Computed values

compound  symmetry  method  result
Mg3RhCu  Cmcm  r²SCAN  E_hull 46 meV/atom; cohesive energy (E_coh) 3.16 eV atom⁻¹; N(E_F) 0.37 per eV per atom; band-structure Sommerfeld coefficient γ_band 4.30 mJ/(mol K²); mass density 4.90 g/cm^3
MgPt₄Sr₂Zn₃  #115  r²SCAN  E_hull 16 meV/atom; cohesive energy (E_coh) 4.03 eV atom⁻¹; N(E_F) 0.34 per eV per atom; band-structure Sommerfeld coefficient γ_band 8.0 mJ/(mol K²); mass density 9.88 g/cm^3; heat of formation with spin-orbit effects included -0.746 eV atom⁻¹
Ni5As4  C2/m  r²SCAN  E_hull 98 meV/atom; cohesive energy (E_coh) 4.07 eV atom⁻¹; N(E_F) 0.57 per eV per atom; band-structure Sommerfeld coefficient γ_band 11.97 mJ/(mol K²); mass density 7.59 g/cm^3
Pt₂Sc₃Si₄  #12  r²SCAN  E_hull 40 meV/atom; cohesive energy (E_coh) 5.70 eV atom⁻¹; N(E_F) 0.38 per eV per atom; band-structure Sommerfeld coefficient γ_band 8.10 mJ/(mol K²); mass density 7.00 g/cm^3; heat of formation with spin-orbit effects included -1.016 eV atom⁻¹
BaGeSb  #187  r2SCAN+rVV10  E_hull 137 meV/atom; cohesive energy (E_coh) 3.71 eV atom⁻¹; N(E_F) 0.43 per eV per atom; band-structure Sommerfeld coefficient γ_band 3.00 mJ/(mol K²); mass density 5.63 g/cm^3; heat of formation with spin-orbit effects included -0.683 eV atom⁻¹
In₉Mg₂Sr₃  #71  r²SCAN  E_hull 13 meV/atom; cohesive energy (E_coh) 2.61 eV atom⁻¹; N(E_F) 0.40 per eV per atom; band-structure Sommerfeld coefficient γ_band 13.2 mJ/(mol K²); mass density 5.79 g/cm^3
BaGe₂Pd  #59  r²SCAN  E_hull 17 meV/atom; cohesive energy (E_coh) 4.14 eV atom⁻¹; N(E_F) 0.30 per eV per atom; band-structure Sommerfeld coefficient γ_band 2.84 mJ/(mol K²); mass density 6.66 g/cm^3
TiMnRh4Zn2  P4/mmm  r²SCAN  E_hull 0.0 meV/atom; cohesive energy (E_coh) 4.75 eV atom⁻¹; N(E_F) 0.46 per eV per atom; band-structure Sommerfeld coefficient γ_band 8.72 mJ/(mol K²); mass density 9.79 g/cm^3
AuGaZn  #216  r²SCAN  E_hull 0.0 meV/atom; cohesive energy (E_coh) 2.79 eV atom⁻¹; N(E_F) 0.32 per eV per atom; band-structure Sommerfeld coefficient γ_band 2.28 mJ/(mol K²); mass density 10.02 g/cm^3; heat of formation with spin-orbit effects included -0.236 eV atom⁻¹
CoPtTi  #63  r²SCAN  E_hull 59 meV/atom; cohesive energy (E_coh) 5.64 eV atom⁻¹; N(E_F) 0.54 per eV per atom; band-structure Sommerfeld coefficient γ_band 3.84 mJ/(mol K²); mass density 12.15 g/cm^3; heat of formation with spin-orbit effects included -0.606 eV atom⁻¹
In₃MgRhY  #51  r²SCAN  E_hull 0.0 meV/atom; cohesive energy (E_coh) 3.67 eV atom⁻¹; N(E_F) 0.32 per eV per atom; band-structure Sommerfeld coefficient γ_band 4.56 mJ/(mol K²); mass density 7.16 g/cm^3
AuMn₃N  #221  r²SCAN  E_hull 0.0 meV/atom; cohesive energy (E_coh) 4.08 eV atom⁻¹; N(E_F) 0.27 per eV per atom; band-structure Sommerfeld coefficient γ_band 3.15 mJ/(mol K²); mass density 9.63 g/cm^3; heat of formation with spin-orbit effects included -0.518 eV atom⁻¹
AgRh₄Y  #216  r²SCAN  E_hull 81 meV/atom; cohesive energy (E_coh) 5.11 eV atom⁻¹; N(E_F) 1.09 per eV per atom; band-structure Sommerfeld coefficient γ_band 15.36 mJ/(mol K²); mass density 10.1 g/cm^3
F₉K₃Na₂Zn  #164  r²SCAN  E_hull 45 meV/atom; cohesive energy (E_coh) 3.46 eV atom⁻¹; N(E_F) 0.80 per eV per atom; band-structure Sommerfeld coefficient γ_band 28.5 mJ/(mol K²); mass density 3.04 g/cm^3
Al₇Y₃Zn₂  #166  r²SCAN  E_hull 30 meV/atom; cohesive energy (E_coh) 3.84 eV atom⁻¹; N(E_F) 0.29 per eV per atom; band-structure Sommerfeld coefficient γ_band 8.3 mJ/(mol K²); mass density 4.30 g/cm^3
Hf3Zn3N  Fd-3m  r²SCAN  E_hull 0.0 meV/atom; cohesive energy (E_coh) 4.84 eV atom⁻¹; N(E_F) 0.46 per eV per atom; band-structure Sommerfeld coefficient γ_band 7.63 mJ/(mol K²); mass density 11.63 g/cm^3; heat of formation with spin-orbit effects included -0.797 eV atom⁻¹
AgHf₂Mn  #123  r²SCAN  E_hull 110 meV/atom; cohesive energy (E_coh) 4.73 eV atom⁻¹; N(E_F) 0.61 per eV per atom; band-structure Sommerfeld coefficient γ_band 5.72 mJ/(mol K²); mass density 12.24 g/cm^3; heat of formation with spin-orbit effects included -0.035 eV atom⁻¹
Bi₂GaO₅  #15  r²SCAN  E_hull 87 meV/atom; cohesive energy (E_coh) 4.09 eV atom⁻¹; N(E_F) 0.08 per eV per atom; band-structure Sommerfeld coefficient γ_band 1.60 mJ/(mol K²); mass density 7.61 g/cm^3; heat of formation with spin-orbit effects included -1.272 eV atom⁻¹
Co₄GaMn₁₅  #123  r²SCAN  E_hull 82 meV/atom; cohesive energy (E_coh) 3.60 eV atom⁻¹; N(E_F) 0.76 per eV per atom; band-structure Sommerfeld coefficient γ_band 35.8 mJ/(mol K²); mass density 7.07 g/cm^3
CuNiTe₃Zr  #12  r²SCAN  E_hull 40 meV/atom; cohesive energy (E_coh) 4.08 eV atom⁻¹; N(E_F) 0.41 per eV per atom; band-structure Sommerfeld coefficient γ_band 5.82 mJ/(mol K²); mass density 6.65 g/cm^3; heat of formation with spin-orbit effects included -0.562 eV atom⁻¹
La₂NiSn₆  #38  r²SCAN  E_hull 0.0 meV/atom; cohesive energy (E_coh) 4.14 eV atom⁻¹; N(E_F) 0.29 per eV per atom; band-structure Sommerfeld coefficient γ_band 6.21 mJ/(mol K²); mass density 7.25 g/cm^3; heat of formation with spin-orbit effects included -0.577 eV atom⁻¹
Al₅BaSnSr₄  #187  r²SCAN  E_hull 30 meV/atom; cohesive energy (E_coh) 3.17 eV atom⁻¹; N(E_F) 0.38 per eV per atom; band-structure Sommerfeld coefficient γ_band 9.7 mJ/(mol K²); mass density 3.75 g/cm^3; heat of formation with spin-orbit effects included -0.401 eV atom⁻¹
Ru₂Sc₂Zr₃  #12  r²SCAN  E_hull 77 meV/atom; cohesive energy (E_coh) 5.74 eV atom⁻¹; N(E_F) 0.97 per eV per atom; band-structure Sommerfeld coefficient γ_band 15.96 mJ/(mol K²); mass density 6.46 g/cm^3
HfNi₉Zr₂  #123  r²SCAN  E_hull 44 meV/atom; cohesive energy (E_coh) 5.39 eV atom⁻¹; N(E_F) 0.25 per eV per atom; band-structure Sommerfeld coefficient γ_band 7.2 mJ/(mol K²); mass density 9.64 g/cm^3; heat of formation with spin-orbit effects included -0.421 eV atom⁻¹
CaZnAl  C2/m  r²SCAN  E_hull 4 meV/atom; cohesive energy (E_coh) 2.72 eV atom⁻¹; N(E_F) 0.44 per eV per atom; band-structure Sommerfeld coefficient γ_band 3.15 mJ/(mol K²); mass density 3.41 g/cm^3
IrMoTaV  #216  r²SCAN  E_hull 72 meV/atom; cohesive energy (E_coh) 6.74 eV atom⁻¹; N(E_F) 0.81 per eV per atom; band-structure Sommerfeld coefficient γ_band 7.68 mJ/(mol K²); mass density 14.21 g/cm^3; heat of formation with spin-orbit effects included -0.404 eV atom⁻¹
Y3NpS4  R-3m  r²SCAN  E_hull 0.0 meV/atom; cohesive energy (E_coh) 5.79 eV atom⁻¹; N(E_F) 0.49 per eV per atom; band-structure Sommerfeld coefficient γ_band 9.20 mJ/(mol K²); mass density 6.12 g/cm^3; heat of formation with spin-orbit effects included -2.195 eV atom⁻¹
CoMnSi₂  #4  r²SCAN  E_hull 51 meV/atom; cohesive energy (E_coh) 4.69 eV atom⁻¹; N(E_F) 0.30 per eV per atom; band-structure Sommerfeld coefficient γ_band 2.84 mJ/(mol K²); mass density 6.35 g/cm^3
La2CeNiPt2Sn3  Amm2  r²SCAN  E_hull 1 meV/atom; cohesive energy (E_coh) 5.18 eV atom⁻¹; N(E_F) 0.42 per eV per atom; band-structure Sommerfeld coefficient γ_band 8.91 mJ/(mol K²); mass density 9.75 g/cm^3
AgLa₃Si₂  #62  r²SCAN  E_hull 34 meV/atom; cohesive energy (E_coh) 4.62 eV atom⁻¹; N(E_F) 0.38 per eV per atom; band-structure Sommerfeld coefficient γ_band 5.40 mJ/(mol K²); mass density 5.81 g/cm^3
Y2Au3Si  Fmmm  r²SCAN  E_hull 54 meV/atom; cohesive energy (E_coh) 4.73 eV atom⁻¹; N(E_F) 0.58 per eV per atom; band-structure Sommerfeld coefficient γ_band 8.16 mJ/(mol K²); mass density 10.47 g/cm^3; heat of formation with spin-orbit effects included -0.897 eV atom⁻¹
CuZn₅  #51  r²SCAN  E_hull 8 meV/atom; cohesive energy (E_coh) 1.93 eV atom⁻¹; N(E_F) 0.17 per eV per atom; band-structure Sommerfeld coefficient γ_band 2.40 mJ/(mol K²); mass density 8.05 g/cm^3